DFT results

In_i migration in polar orthorhombic HfO2 (3+ charge state) was studied in CCSD(T) embedded in RPA+ (remark: r2SCAN's barrier changed by +0.53 eV from the smaller supercell to the larger, so it may not be converged in the cell's size; r2SCAN's value in the smaller cell, where this and the later corrections are taken, differs from the larger cell's by 0.53 eV; this method missed its lab check), where its diffusion barrier along [0 0 1] equals 2.30 eV.